When AtBr (Cmc21, No. 36) is calculated with HSE06+D3, the frequency of the highest-intensity Raman-active mode at the HSE06 level is 196 cm^-1, the absolute Raman efficiency of the dominant line above 50 cm⁻¹ at the HSE06 level is 22708.4 10⁻⁹ per cm and steradian, the HSE06 Raman efficiency summed over all non-longitudinal modes above 50 cm⁻¹ is 53457.3 10⁻⁹ per cm and steradian, the strongest-peak-to-total Raman area ratio A_peak/A_total (HSE06) is 42 % and the highest Γ-point phonon frequency without LO–TO splitting (HSE06) is 196 cm^-1.